DFT results

Q: What does DFT (PBE) give for Pt (space group Fm-3m, no. 225)?
A: The unit-cell volume is 62.58 Å³ and the number of atoms in the cell is 4.

Q: What does PET-OMAD-S (machine-learned potential) give for Nb5Ta (space group C2/m, no. 12)?
A: The unit-cell volume (12 atoms) is 210.7 Å³ and the volume per atom is 17.56 Å³.

Task: estimate the r2SCAN meta-GGA result for Pb5S2Se3 (space group I4/mmm, no. 139).
Answer: unit-cell volume 567.3 Å³ and number of formula units Z 2

Task: estimate the vdW-DF-C09 result for Ba2HgAuAs2 (space group P-6m2) (remark: doubtful: it relaxed to a cell whose proportions differ from the given one's by over 8%).
Answer: unit-cell volume (Z = 1) 166.8 Å³ and volume per atom 27.79 Å³

Task: estimate the r2SCAN meta-GGA result for ZnSiBi2 (space group I-42d, no. 122).
Answer: unit-cell volume (16 atoms) 489.6 Å³

Q: What does r²SCAN+rVV10 give for YAgTa2Te6 (space group Cm)?
A: The unit-cell volume (20 atoms) is 565.2 Å³ and the volume per atom is 28.26 Å³.

Task: estimate the vdW-DF-cx result for Mg2SnCl6 (space group P-31m, no. 162).
Answer: unit-cell volume (9 atoms) 230.1 Å³

Q: What does HSE03 give for BaCuZnSn (space group R3m, no. 160)?
A: The unit-cell volume (hexagonal axes, 12 atoms) is 317.5 Å³ and the volume per atom is 26.46 Å³.

Task: estimate the DFT (PBEsol) result for ScAl3P4S12Se4 (space group P1, no. 1).
Answer: unit-cell volume 554.2 Å³, number of formula units Z 1 and volume per atom 23.09 Å³

Task: estimate the r2SCAN meta-GGA result for LiNi4Sn4Ge (space group P3m1).
Answer: unit-cell volume (10 atoms) 171.1 Å³

Q: What does HSEsol give for galena (PbS) (space group Fm-3m)?
A: The unit-cell volume (Z = 4) is 204.8 Å³.

Task: estimate the PET-MAD-S 1.6 (machine-learned potential) result for Sn6SiC (space group P3m1, no. 156).
Answer: unit-cell volume 226.2 Å³ and number of formula units Z 1

Task: estimate the r²SCAN+rVV10 result for RbCuScCl6 (space group C2, no. 5).
Answer: unit-cell volume 506.7 Å³ and number of atoms in the cell 18

Task: estimate the DFT (PBE) result for Mn3GaP (space group Pm-3m) (remark: not the ground state).
Answer: unit-cell volume 84.30 Å³ and number of formula units Z 1

Q: What does r²SCAN+rVV10 give for Rb2K2BeP2 (space group R-3m)?
A: The unit-cell volume (hexagonal axes) is 706.0 Å³ and the number of formula units Z is 3.

Task: estimate the DFT (PBEsol) result for Pd4GeSi3 (space group R3, no. 146).
Answer: unit-cell volume (hexagonal axes) 345.1 Å³ and number of formula units Z 3